DFT results

We ran DFT (r2SCAN) on GaGe2Te (P-3m1, no. 164) and found that its conventional cell volume is 217.6 Å³, its number of formula units Z is 2 and its volume per atom is 27.20 Å³. When Sr3Zr2NbO9 (P-3m1, no. 164) is calculated with SevenNet-l3i5 (machine-learned potential), the volume of the unit cell (15 atoms) is 216.2 Å³. When VW2 (I4/mmm, no. 139) is calculated with DFT (r2SCAN), the cell volume V (Z = 2) is 89.57 Å³. We ran WC on HfSn2PtSe8 (C2/m, no. 12) and found that its unit cell volume (Z = 2) is 618.1 Å³. We ran DFT (r2SCAN) on YNi2In (Pmma) and found that its cell volume V (8 atoms) is 141.0 Å³ and its volume per atom is 17.63 Å³. We ran DFT-PBEsol on PtNi5 (P-3m1, no. 164) and found that its unit cell volume (Z = 1) is 68.71 Å³. When Mg2Zn4Se4TeS (Cm, no. 8) is calculated with DFT-PBEsol, the cell volume (24 atoms) is 575.5 Å³ and the volume per atom is 23.98 Å³. When GeSi2C3 (P63mc) is calculated with DFT (r2SCAN), the unit cell volume (Z = 2) is 130.2 Å³ and the volume per atom is 10.85 Å³.